Computed values

CrV(PO4)2F2 (#2) by r2SCAN+U → elastic constant C11 164 GPa, elastic constant C12 10.4 GPa, elastic constant C13 32.2 GPa, elastic constant C22 156 GPa, elastic constant C23 35.9 GPa, elastic constant C33 152 GPa
C12H12CoS (#5) by r2SCAN+rVV10 → elastic constant C44 3.5 GPa, elastic constant C55 1.6 GPa, elastic constant C66 5.5 GPa, elastic constant C15 -0.8 GPa, elastic constant C25 0.6 GPa, elastic constant C35 2.0 GPa
Co4B3 (C2/c) by r²SCAN → elastic constant C44 97.6 GPa, elastic constant C55 130 GPa, elastic constant C66 125 GPa, elastic constant C15 34.9 GPa, elastic constant C25 -38.6 GPa, elastic constant C35 -9.6 GPa
FePdCu (#12) by r²SCAN → elastic constant C46 13.9 GPa
niobium oxide phosphate (#33) by r²SCAN → elastic constant C44 80.5 GPa, elastic constant C55 46.0 GPa, elastic constant C66 35.9 GPa
Ca2PdZn (#11) by r²SCAN → elastic constant C44 20.3 GPa, elastic constant C55 19.0 GPa, elastic constant C66 23.1 GPa, elastic constant C15 3.1 GPa, elastic constant C25 0.4 GPa, elastic constant C35 -6.1 GPa
potassamide (#11) by r2SCAN+rVV10 → elastic constant C44 7.5 GPa, elastic constant C55 7.3 GPa, elastic constant C66 20.1 GPa, elastic constant C15 3.5 GPa, elastic constant C25 1.5 GPa, elastic constant C35 -1.9 GPa
Yb2Zn3Ge3 (C2/m) by r²SCAN → elastic constant C44 62.2 GPa, elastic constant C55 48.9 GPa, elastic constant C66 45.0 GPa, elastic constant C15 -3.8 GPa, elastic constant C25 7.7 GPa, elastic constant C35 -8.7 GPa
ZnInAlSe4 (I-4) by r2SCAN+rVV10 and r2SCAN → elastic constant C16 0.6 GPa
Sc4Ir5Zn (#123) by r²SCAN → elastic constant C11 288 GPa, elastic constant C12 137 GPa, elastic constant C13 133 GPa, elastic constant C33 306 GPa, elastic constant C44 93.3 GPa, elastic constant C66 103 GPa
Y2NiGe (#11) by r²SCAN → elastic constant C46 1.2 GPa
YFeTeO6 (#163) by r2SCAN+U → elastic constant C11 288 GPa, elastic constant C12 132 GPa, elastic constant C13 103 GPa, elastic constant C33 191 GPa, elastic constant C44 84.0 GPa, elastic constant C15 23.4 GPa
CsSb2Se4 (#2) by r2SCAN+rVV10 → elastic constant C44 20.4 GPa, elastic constant C55 12.9 GPa, elastic constant C66 12.7 GPa, elastic constant C14 0.1 GPa, elastic constant C15 0.6 GPa, elastic constant C16 7.4 GPa
Ta6NbMo2 (#12) by r²SCAN → elastic constant C46 -6.9 GPa
Ta8NbW2 (#12) by r²SCAN → elastic constant C46 -0.7 GPa
Y2NiAu (#11) by r²SCAN → elastic constant C44 31.4 GPa, elastic constant C55 21.6 GPa, elastic constant C66 32.2 GPa, elastic constant C15 2.0 GPa, elastic constant C25 0.7 GPa, elastic constant C35 3.3 GPa
BaLa2TiN4 (#63) by r²SCAN → elastic constant C11 184 GPa, elastic constant C12 60.5 GPa, elastic constant C13 70.4 GPa, elastic constant C22 177 GPa, elastic constant C23 65.6 GPa, elastic constant C33 196 GPa
Ti3Ni2Rh2 (C2/m) by r²SCAN → elastic constant C11 265 GPa, elastic constant C12 167 GPa, elastic constant C13 145 GPa, elastic constant C22 229 GPa, elastic constant C23 184 GPa, elastic constant C33 241 GPa
C4H8N4 (#14) by r2SCAN+rVV10 → elastic constant C11 36.4 GPa, elastic constant C12 8.9 GPa, elastic constant C13 7.9 GPa, elastic constant C22 13.9 GPa, elastic constant C23 9.4 GPa, elastic constant C33 21.1 GPa
C9H6N6 (P-1) by r2SCAN+rVV10 → elastic constant C11 16.3 GPa, elastic constant C12 10.8 GPa, elastic constant C13 5.6 GPa, elastic constant C22 24.8 GPa, elastic constant C23 6.0 GPa, elastic constant C33 38.0 GPa
RbAgSe4 (#19) by r2SCAN+rVV10 → elastic constant C44 11.0 GPa, elastic constant C55 8.6 GPa, elastic constant C66 11.9 GPa
Sc2ZrCu3Al3 (Amm2) by r²SCAN → elastic constant C11 132 GPa, elastic constant C12 101 GPa, elastic constant C13 103 GPa, elastic constant C22 192 GPa, elastic constant C23 51.0 GPa, elastic constant C33 192 GPa
ZrRh7 (Fm-3m) by r²SCAN → elastic constant C11 381 GPa, elastic constant C12 188 GPa, elastic constant C44 172 GPa